Simulation summary

Bi<sub>2</sub>AsS<sub>2</sub> (C2/m); r²SCAN + SOC (remark: The undoped crystal's own electrons and holes change the coefficient by 10 μV/K or more up to 10¹⁹ per cm³ at 300 K, up to 10¹⁹ at 600 K and up to 10²⁰ at 900 K, and the second set's often at heavier doping and lower temperature too. Those values, of which some even have their sign reversed, hang on the gap, and on giving electrons and holes the same relaxation time. r2SCAN usually makes a gap too narrow. HSE06 gives these bands a gap of 0.12 eV); undoped Seebeck coefficient (third, 300 K) 17 μV/K; undoped Seebeck coefficient (third, 600 K) -9 μV/K; undoped Seebeck coefficient (third, 900 K) -24 μV/K